Simulation summary

formula & space group & theory & result \\
\hline
Ti5Si2C3 & R-3m & GGA-PBEsol & unit cell volume (hexagonal axes) 362.7 Å³; number of atoms in the cell 30 \\
Ag₃Sn & P6₃/mmc, No. 194 & r²SCAN-L & conventional cell volume 154.7 Å³; number of atoms in the cell 8 \\